Computed values

Calculations on Pt3BrCl5 [P2_1] with HSE06 yield a calculated energy gap of 2.33 eV.